First-principles data

CaRuSi (calcium ruthenium silicide) in P4/nmm / r2SCAN with the coupling to phonons / electronic heat capacity coefficient calculated with r2SCAN, after any correction for spin-orbit interaction: 2.88 mJ/(mol K²)
antiperovskite SnY3C / Eliashberg theory (on r2SCAN's linear response, with PBEsol's spin-orbit correction) / electronic heat capacity coefficient calculated with r2SCAN, after any correction for spin-orbit interaction: 6.62 mJ/(mol K²) / anisotropic Eliashberg T_c (r2SCAN, with any spin-orbit correction): 0.0 K / electron-phonon interaction constant λ: 0.27 / superconducting transition temperature from isotropic Eliashberg theory: 0.0 K / λ_ep⟨(ħω)²⟩ in r²SCAN, including any correction for spin–orbit coupling: 180 meV² / logarithmic average phonon frequency ω_log in r2SCAN, including any spin-orbit correction: 18.3 meV
ZrNi4P2 (zirconium nickel phosphide) in P42/mnm / r2SCAN with the coupling to phonons / electronic heat capacity coefficient calculated with r2SCAN, after any correction for spin-orbit interaction: 20.67 mJ/(mol K²)
Ni7InAs2 (nickel indium arsenide) in I4/mmm / r2SCAN with the coupling to phonons / electronic heat capacity coefficient calculated with r2SCAN, after any correction for spin-orbit interaction: 18.50 mJ/(mol K²)